Q: What does r2SCAN give for V6CrFe (space group Cmmm)?
A: The orbital-resolved DOS at E_F for V 3d (eV⁻¹ per V atom) is 0.68, the orbital-resolved DOS at E_F for Cr 3d (eV⁻¹ per Cr atom) is 0.56 and the orbital-resolved DOS at E_F for Fe 3d (eV⁻¹ per Fe atom) is 0.46.

Q: What does r2SCAN give for MgAl₂GeN₄ (space group No. 121)?
A: The bulk modulus B_0 is 190 GPa.

Q: What does r2SCAN+D3(BJ) give for Cu₂VS₄ (space group No. 111) (biaxial ε_∥ = +2.4%, (001) plane) (remark: doubtful)?
A: The minimum optical phonon frequency ω_min at the Γ point (imaginary modes negative) is 83.03 cm^-1.

Task: estimate the r2SCAN result for K₄B₁₀O₁₅(OH)₄ (space group No. 15).
Answer: r2SCAN band gap without spin-orbit coupling 5.84 eV

Task: estimate the HSE06 result for the point defect Au(Si) in a-SiN₁.₃₃₃ (arithmetic mean over sites) (remark: this method missed its lab check in oxides; a learned potential made the glass; only 3 of 6 sites gave a value).
Answer: vertical (Franck–Condon) -1 → 0 transition level above the VBM 0.35 eV and vertical defect level below E_c, charge state -1 to 0 4.00 eV

Task: estimate the r2SCAN+SOC result for free holes in matlockite-type SrClF (space group No. 129) (remark: The holes are so heavy that they may hop rather than move in bands, which the calculation assumes).
Answer: S at carrier concentration 1e+18 cm⁻³ and T = 600 K 843 uV/K, S at carrier concentration 1e+19 cm⁻³ and T = 600 K 644 uV/K, S at carrier concentration 1e+20 cm⁻³ and T = 600 K 447 uV/K and S at carrier concentration 1e+21 cm⁻³ and T = 600 K 256 uV/K

Task: estimate the vdW-DF result for KLiGeCl₆ (space group No. 216).
Answer: mean atomic volume 26.0 Å³ per atom

Task: estimate the r2SCAN result for Y3PdGa3 (space group C2/m).
Answer: number of 4p electrons per gallium atom in filled states 2.4 and occupied Ga 4p band centre relative to E_F -1.93 eV

Task: estimate the r2SCAN+rVV10 result for Ca₃As₂ (101̄1) (space group No. 164) (outermost layer Ca, subsurface As).
Answer: average surface stress (f_xx + f_yy)/2 (positive in tension) 1.1 N/m

Task: estimate the r2SCAN result for Nb2Te4O13 (space group P-1).
Answer: elastic constant C44 43.5 GPa, elastic constant C55 37.8 GPa, elastic constant C66 24.1 GPa, elastic constant C14 1.2 GPa, elastic constant C15 8.3 GPa and elastic constant C16 3.4 GPa

Q: What does HSE06+SOC give for free holes in CdAl₄O₇ (space group No. 15)?
A: The S at carrier concentration 1e+18 cm⁻³ and T = 300 K is 688 uV/K, the S at carrier concentration 1e+19 cm⁻³ and T = 300 K is 489 uV/K, the S at carrier concentration 1e+20 cm⁻³ and T = 300 K is 290 uV/K and the S at carrier concentration 1e+21 cm⁻³ and T = 300 K is 78 uV/K.

Q: What does r2SCAN give for Ba₂TiIrO₆ (space group No. 225)?
A: The spectral reflectance R(λ) at 450 nm is 34 %, the spectral reflectance R(λ) at 550 nm is 33 %, the spectral reflectance R(λ) at 633 nm is 24 % and the spectral reflectance R(λ) at 650 nm is 23 %.

Q: What does r2SCAN give for V₆InGe (space group No. 200) (remark: With all its spins parallel, the crystal lies 39 meV per spin above this order in r2SCAN, which is far less than in the model. So its spins don't follow the model, and none of these values can be relied on)?
A: The T_CW is -1110 K.

Q: What does r2SCAN give for the V 2p core level of BaVSe2S (space group Amm2) (reference: vanadium, in space group 229)?
A: The Fermi-level-referenced binding energy (BE) is 512.15 eV, the binding energy shift ΔE_B is 0.05 eV, the core-level shift in the initial-state approximation is 0.72 eV and the final-state screening contribution to the chemical shift is -0.67 eV.

Task: estimate the r2SCAN+SOC result for mobile electrons in Ba₃Hf₂S₇ (space group No. 139) (remark: The undoped crystal's own electrons and holes change the coefficient by 10 μV/K or more up to 10¹⁸ per cm³ at 900 K, and the second set's often at heavier doping and lower temperature too. Those values hang on the gap, and on giving electrons and holes the same relaxation time. r2SCAN usually makes a gap too narrow. HSE06 gives these bands a gap of 1.49 eV).
Answer: S at carrier concentration 1e+18 cm⁻³ and T = 300 K -419 uV/K, S at carrier concentration 1e+19 cm⁻³ and T = 300 K -224 uV/K and S at carrier concentration 1e+20 cm⁻³ and T = 300 K -78 uV/K

Task: estimate the r2SCAN+rVV10 shifted to the HSE06 gap result for CsRbBe₂Br₆ (space group No. 15).
Answer: index of refraction at 33° to the a-axis for a wavelength of 589 nm 1.60, refractive index n_b at 589 nm 1.67 and n(589 nm) at 56° from c 1.68

Q: What does HSE06 give for C₄H₈Cl₂O₂Sn (space group No. 14)?
A: The theoretical minimum vertical gap between the valence and conduction bands is 6.35 eV, the theoretical band gap in the presence of spin-orbit coupling is 6.35 eV and the theoretical SOC-corrected minimum direct gap is 6.35 eV.

Task: estimate the BEEF-vdW result for the neutral point defect Biᵢ in Ba₄BiSe₂ (space group No. 141) (28-atom supercell, elemental reference states) (remark: doubtful: it includes the strain energy of another functional's geometry).
Answer: ΔE_f -1.33 eV

Task: estimate the r2SCAN result for CuNbTe₂ (001) (space group No. 11) (outermost layer Cu, subsurface Te).
Answer: electron work function 4.21 eV

Q: What does PET-OMat-S (machine-learned potential) give for Na2CaSnSTe3 (space group Cm)?
A: The minimum optical phonon frequency ω_min at the Γ point (imaginary modes negative) is 32.46 cm^-1.

Q: What does PET-MAD-S 1.6 (machine-learned potential) give for BaInO₆I (space group No. 149)?
A: The minimum optical phonon frequency ω_min at the Γ point (imaginary modes negative) is 95.09 cm^-1.

Q: What does LDA give for Ba₂SbAsO₆ (space group No. 225) (remark: doubtful: the cell and its end members may not have kept one structure)?
A: The alloy formation enthalpy from the R3̄ parent compounds BaSbO₃ and BaAsO₃ is 5.087 meV per atom.

Q: What does PBEsol give for Zr2TaNbO8F2 (space group P2) (+0.75% biaxial strain in the (001) plane)?
A: The minimum optical phonon frequency ω_min at the Γ point (imaginary modes negative) is 96.99 cm^-1.

Task: estimate the r2SCAN result for Ba2MnZrS6 (space group P21/c).
Answer: DOS at E_F 0.11 per eV per atom

Task: estimate the PBEsol result for Ta3B4 (space group Immm).
Answer: ΔE_f -0.83 eV atom⁻¹

Task: estimate the r2SCAN result for NaTl₂Sc₃F₁₂ (space group No. 166).
Answer: electron density-of-states effective mass 1.3 m₀, conduction band effective density of states N_c at 300 K 3.9e+19 cm^-3, gap to the next-higher conduction band 0.33 eV, effective mass of holes 9.8 m₀, effective hole mass for density of states calculations 10 m₀ and VB effective density of states at 300 K 8.2e+20 cm^-3

Q: What does r2SCAN+rVV10 give for C₁₀H₈N₂S₂ (space group No. 20)?
A: The hull distance is 246 meV per atom, the cohesive energy of the solid is 5.02 eV atom⁻¹ and the mass density is 1.55 g/cc.

Q: What does CHGNet 0.3.0 (machine-learned potential) give for GaCoF₆ (space group No. 148) (remark: without LO-TO splitting)?
A: The highest-frequency Γ mode without LO–TO splitting is 509 cm^-1.

Task: estimate the r2SCAN result for TiVGaC (space group No. 164).
Answer: elastic constant C11 346 GPa, elastic constant C12 78.2 GPa, elastic constant C13 89.5 GPa, elastic constant C33 315 GPa, elastic constant C44 132 GPa and elastic constant C14 -0.5 GPa

Q: What does r2SCAN+rVV10 with HSE06 band edges give for Cu₂ZnGeS₄(001) [I4̄2m] on a ZnGeN₂(010) [Pna2₁] substrate?
A: The band offset VBM(Cu₂ZnGeS₄) − VBM(ZnGeN₂) is 0.71 eV and the band offset CBM(Cu₂ZnGeS₄) − CBM(ZnGeN₂) is -0.89 eV.

Q: What does r2SCAN give for ThBC (space group No. 91)?
A: The density of states at the Fermi level with spin-orbit coupling is 0.32 per eV per atom.

Q: What does r2SCAN give for SrRhO₃ (space group No. 140)?
A: The bare intraband plasma frequency ħω_p is 2.16 eV, the minimum principal-axis bare plasma energy ħω_p,min is 1.82 eV, the fraction of incident sunlight absorbed by an opaque specimen is 60 %, the fraction of daylight transmitted by a 10-nm-thick film is 43 %, the spectral width of the hyperbolic regime is 0.00 eV and the mean imaginary part of the interband dielectric function from 800 to 2500 nm is 11.